DFT results

Task: estimate the r2SCAN result for cubic Al8SbAs7 (F-43m, #216).
Answer: largest component of the Pockels tensor 1.16 pm/V, maximum n³r 29.0 pm/V, maximum n³r/ε with ε along the applied field 2.76 pm/V and n 2.921

Task: estimate the r2SCAN result for BaHg2Tl2 (P42/mnm).
Answer: EFG Vzz (Ba) 2.79 ×10²¹ V/m², barium electric field gradient (EFG) asymmetry parameter 0.20, absolute value of eQV_zz/h at the barium nucleus 15.9 MHz, highest Ba NQR frequency 8.03 MHz and EFG Vzz (Tl) -15.9 ×10²¹ V/m²

Task: estimate the r2SCAN+rVV10 result for a-Ge8Te20Se72 (at.%) (remark: a learned potential made the glass; this method failed its lab check; its conductivities tend to be low).
Answer: κAF(100 K) 0.124 W/(m·K), κAF(150 K) 0.129 W/(m·K), κAF(200 K) 0.131 W/(m·K), κAF(250 K) 0.132 W/(m·K), κAF(400 K) 0.133 W/(m·K) and κAF(500 K) 0.133 W/(m·K)

Q: What does r2SCAN give for tetragonal Ca2MnRh4Sb3 (P-4m2, #115)?
A: The absolute value of eQV_zz/h at the manganese nucleus is 15.9 MHz and the highest Mn NQR frequency is 4.78 MHz.

Q: What does r2SCAN+rVV10 give for tetragonal Ca4Cu3Sb8 (P-4m2, #115)?
A: The theoretical Eg^SOC is 0.00 eV.

Task: estimate the r2SCAN result for a monoclinic Ir4Si5(001) slab (P21/m, #11) (terminated by a half-occupied layer of Si, with Si and 2 Ir beneath and, on the other side, terminated by a half-occupied layer of Si, with Si and Ir beneath).
Answer: averaged surface energy E_surf 2.08 J/m2 and average isotropic surface stress (positive = tensile) 1.1 N/m

Q: What does r2SCAN give for CeUO5 (C2/c)?
A: The average electron effective mass is 42.00 mₑ.

Task: estimate the r2SCAN result for tetragonal VCoPt6 (P4/mmm, #123).
Answer: volume dependence of the magnetic moment, ∂ln m/∂ln V 1.20 and bulk modulus B 250 GPa

Task: estimate the r2SCAN50 result for tetragonal Cs2YbCl4 (I4/mmm, #139) ((001) in-plane biaxial strain of +1.5%).
Answer: theoretical smallest valence-to-conduction band gap at the same k-point 6.951 eV, strain-induced change in total energy 2.293 meV atom⁻¹ and ⟨σ∥⟩ (tension positive) 0.650 GPa

Task: estimate the r2SCAN result for tetragonal Ni4IrPd (P4/mmm, #123).
Answer: DOS(EF) 1.39 per eV per atom

Task: estimate the r2SCAN with HSE06 band edges result for lithium in an interstitial position in beta-Y(BH4)3.
Answer: ZPL energy for hole capture by the 0 charge state 5.27 eV, Franck-Condon shift dFC for capture of a hole by a center of charge 0 0.35 eV, peak photon energy emitted if hole capture by the 0 charge state is radiative 4.93 eV and PL FWHM (300 K, hole capture, initial charge 0) 0.45 eV

Task: estimate the r2SCAN result for Ti10Ge6C (P-31m).
Answer: mean Ti Bader volume 11.0 Å^3, mean Ge Bader volume 22.1 Å^3 and mean C Bader volume 13.7 Å^3